- Ge2SiO6 (space group C2/c), Ge/Si site exchange, charge: 0: r²SCAN formation energy of a close antisite pair -0.08 eV
- NdNiAl4 intermetallic (space group Cmcm), Al/Ni site exchange, charge: 0: r²SCAN formation energy of a close antisite pair 1.74 eV
- Sc2Mg3Cu2 intermetallic (space group Cmmm), Mg/Sc site exchange, charge: 0: r²SCAN formation energy of a close antisite pair 0.71 eV
- Hf2InC MAX phase, Hf/In site exchange, charge: 0: r²SCAN formation energy of a close antisite pair 5.21 eV
- BaGe4O9 (space group P321), Ba/Ge site exchange, charge: 0: r²SCAN (remark: ends as another defect, in which an exchanged atom lies far from the site that it was given) formation energy of a close antisite pair 7.31 eV
- Y2Cu(SO4)2(TeO3)2 (space group P-1), Te/Y site exchange, charge: 0: r²SCAN formation energy of a close antisite pair 2.24 eV
- TiNb2C2 (space group C2/c), Nb and Ti on each other's sites, charge: 0: r²SCAN formation energy of a close antisite pair -0.07 eV
- calcium titanium oxide Ca2TiO4 (space group Pnma), Ca/Ti site exchange, charge: 0: r²SCAN formation energy of a close antisite pair 2.53 eV
- NiAs-type CuSn, Cu/Sn site exchange, charge: 0: r²SCAN formation energy of a close antisite pair 2.06 eV
- palladium boride Pd2B (space group Pnnm), B/Pd site exchange, charge: 0: r²SCAN formation energy of a close antisite pair 5.46 eV